First-principles data

formula; method; remark; result
praseodymium bromide (10-10)/thallium antimony telluride (01-12), lattice match 2; r2SCAN+rVV10; -; "ideal work of separation 0.423 J/m²; shortest distance across the interface 3.41 Å; interfacial dipole 0.386 eV"
Ba2Nb5O9(001)/TbHg(100); r2SCAN+rVV10; -; "ideal work of separation 2.76 J/m²; shortest distance across the interface 2.35 Å; work function difference (film minus the substrate) -0.42 eV"
tin(100)/PrHg(110), lattice match 2; r2SCAN+rVV10; -; "ideal work of separation 1.70 J/m²; shortest distance across the interface 2.93 Å; work function difference (film minus the substrate) 0.654 eV"
ferroelectric orthorhombic hafnium oxide (210)/niobium pentoxide (100); r2SCAN+rVV10; -; "ideal work of separation 1.95 J/m²; shortest distance across the interface 1.99 Å; interfacial dipole -0.529 eV"
F-43m SiC(111)B on F-43m BP(111)A, fit 3; r2SCAN+rVV10; -; "ideal work of separation 5.77 J/m²; shortest distance across the interface 1.70 Å; interfacial dipole -0.288 eV"
iridium(111)/GST124(0001); r2SCAN+rVV10; this method failed a lab check: work of separation; ideal work of separation 1.74 J/m²
MnIr(101)/platinum manganese (101); r2SCAN+rVV10; -; "ideal work of separation 4.38 J/m²; shortest distance across the interface 2.66 Å; work function difference (film minus the substrate) -0.150 eV"
bismuth(01-12)/NbRuSb(110); r2SCAN+rVV10; this method failed a lab check: work of separation; ideal work of separation 1.55 J/m²
La(111) on Al-ended Ti2AlN(0001) (211 MAX structure); r2SCAN+rVV10; this method failed its lab check; "ideal work of separation 2.41 J/m²; adhesion work (no more than twice the surface energy of the metal) 1.70 J/m²; θ_c 0 degrees"
Pa-3 MgTe2(100) on P3121 Se(10-10); r2SCAN+rVV10; -; "ideal work of separation 0.241 J/m²; shortest distance across the interface 3.13 Å; interfacial dipole 0.0137 eV"
ruthenium(10-10)/cubic germanium telluride (100); r2SCAN+rVV10; this method failed a lab check: work of separation; ideal work of separation 3.04 J/m²
R-3m AgScO2(0001) on F-43m ZnSe(110); r2SCAN+rVV10; -; "ideal work of separation 1.67 J/m²; shortest distance across the interface 1.87 Å; interfacial dipole -2.38 eV"
gallium phosphide (110)/rhombohedral barium titanate (11-20); r2SCAN+rVV10; -; "ideal work of separation 1.25 J/m²; shortest distance across the interface 1.97 Å; interfacial dipole 2.18 eV"
P-3m1 BaMg2As2(0001) on I4/mmm La2O2Te(101); r2SCAN+rVV10; -; "ideal work of separation 1.05 J/m²; shortest distance across the interface 1.97 Å; interfacial dipole 1.78 eV"
ruthenium(0001)/niobium arsenide (103); r2SCAN+rVV10; -; "ideal work of separation 3.58 J/m²; shortest distance across the interface 2.40 Å; work function difference (film minus the substrate) 0.308 eV"
copper antimony disulfide (100)/antimony telluride (0001); r2SCAN+rVV10; -; "ideal work of separation 0.26 J/m²; shortest distance across the interface 3.46 Å; interfacial dipole 0.40 eV"
AlGa3N4(010) [wurtzite (11-20)]/cubic lanthanum aluminate (100); r2SCAN+rVV10; -; "ideal work of separation 2.74 J/m²; shortest distance across the interface 1.86 Å; interfacial dipole 1.14 eV"
molybdenum trioxide (100)/lead selenide (110); r2SCAN+rVV10; -; "ideal work of separation 0.419 J/m²; shortest distance across the interface 2.71 Å; interfacial dipole 2.17 eV"
AgLaOS(102)/indium phosphide (110); r2SCAN+rVV10; -; "ideal work of separation 0.82 J/m²; shortest distance across the interface 2.23 Å; interfacial dipole -0.94 eV"
ScPt(111)/titanium silicon carbide (0001); r2SCAN+rVV10; -; "ideal work of separation 3.58 J/m²; shortest distance across the interface 2.34 Å; work function difference (film minus the substrate) -0.646 eV"
bcc tungsten(111)/arsenic(0001); r2SCAN+rVV10; -; "ideal work of separation 2.81 J/m²; shortest distance across the interface 2.56 Å; work function difference (film minus the substrate) -0.12 eV"
I4/mmm La2O2Te(101) on P42/mnm SnO2(110); r2SCAN+rVV10; -; "ideal work of separation 0.985 J/m²; shortest distance across the interface 2.41 Å; interfacial dipole -2.51 eV"
Mg2PN3(100)/sodium phosphide (0001); r2SCAN+rVV10; -; "ideal work of separation 0.77 J/m²; shortest distance across the interface 2.21 Å; interfacial dipole 0.64 eV"
Fm-3m Au(111) on Pm-3m ZrRh3(111); r2SCAN+rVV10; -; "ideal work of separation 3.44 J/m²; shortest distance across the interface 2.85 Å; work function difference (film minus the substrate) 0.923 eV"
P-6m2 NbN(10-10) on Pnnm PtO2(110); r2SCAN+rVV10; this method failed a lab check: work of separation; ideal work of separation 1.38 J/m²
Ca2PI(10-11)/copper indium sulfide (110); r2SCAN+rVV10; -; "ideal work of separation 0.640 J/m²; shortest distance across the interface 2.56 Å; interfacial dipole -1.20 eV"
ScNiSb(110)/zinc tin arsenide (110); r2SCAN+rVV10; -; "ideal work of separation 2.11 J/m²; shortest distance across the interface 2.38 Å; interfacial dipole -0.31 eV"
titanium trisulfide (001)/silicon carbide (110) [F-43m]; r2SCAN+rVV10; -; "ideal work of separation 0.95 J/m²; shortest distance across the interface 1.83 Å; interfacial dipole 0.15 eV"
rutile-structured titanium dioxide (101) with a zirconium(0001) overlayer; r2SCAN+rVV10; this method failed its lab check; "ideal work of separation 3.28 J/m²; adhesion work (no more than twice the surface energy of the metal) 3.28 J/m²; θ_c 47 degrees"
aluminum(100)/Zr2Ni(110); r2SCAN+rVV10; -; "ideal work of separation 3.35 J/m²; shortest distance across the interface 2.63 Å; work function difference (film minus the substrate) 0.854 eV"
xenon(100)/Ca4Bi2O(001); r2SCAN+rVV10; -; "ideal work of separation 0.148 J/m²; shortest distance across the interface 3.48 Å; interfacial dipole -0.343 eV"
manganese arsenide (10-10)/copper indium sulfide (110); r2SCAN+rVV10; this method failed a lab check: work of separation; ideal work of separation 0.956 J/m²